With DFT (r2SCAN), we obtain for MnTiN (P4/nmm) a density of 5.81 g/cm³, an energy above competing phases of 90 meV/atom, a cohesive energy of 5.44 eV/atom and a states at Fermi level of 0.52 per eV per atom.